Simulation summary

Formula; Symmetry; System; Theory; Result
FeRh6Pt5; Immm; -; r2SCAN meta-GGA; "average QTAIM charge of Fe 0.88 e; average QTAIM charge of Rh 0.08 e; average QTAIM charge of Pt -0.27 e"
Ba3ZnON2; P4/mmm; Zn vacancy, in the growth that favours it most; r2SCAN with HSE06 band edges; formation energy for EF in the middle of the band gap 0.10 eV
orthorhombic C6H12Cl2GeSe2; No. 36; -; r2SCAN+rVV10; "E above hull 98 meV atom⁻¹; cohesive energy (E_coh) 3.97 eV per atom; density ρ 2.35 g cm⁻³"
monoclinic ZnCo4O8; No. 12; calculated at 300 K; r2SCAN+U; "lattice thermal conductivity along the a axis 13 W/(m K); lattice contribution to the b-axis thermal conductivity 14 W/(m K); lattice thermal conductivity along [001] 5.9 W/(m K)"
Fe2NiB; I-4; +0.5% uniaxial strain along [001]; PBEsol+DMFT; "highest long-lived on-site d-electron moment in the paramagnetic (PM) phase 1.639 μ_B; largest instantaneous d-shell magnetic moment 2.293 μ_B; quasiparticle mass renormalization 2.982"
triclinic Cr12BP3; No. 1; -; r2SCAN meta-GGA; "free-carrier plasma frequency 0.80 eV; √⟨v_F²⟩ 0.98 ×10⁵ m/s; ρ0 × λ 80.2 ×10⁻¹⁶ Ω m²; ħω_p,min 0.67 eV; largest intraband plasma frequency 0.91 eV; product of resistivity and electron mean free path along the most favourable axis 64.5 ×10⁻¹⁶ Ω m²"
monoclinic Cu2Al2Se3S; No. 5; -; r2SCAN+rVV10; "orientation-averaged dn/dp 0.46 10⁻³ per GPa; largest stress-optical coefficient 27.11 per TPa; maximum M2 (longitudinal acoustic mode) 4.90 10⁻¹⁵ s³/kg; largest Brillouin scattering figure of merit n⁷p²/ρv 136.6 10⁻⁹ m² s/kg"
orthorhombic B3N3H6Cl6; No. 62; -; r2SCAN+rVV10; "chlorine 3p occupation number per atom 5.3; centre of gravity of the occupied Cl 3p states with respect to the top of the valence band -1.51 eV"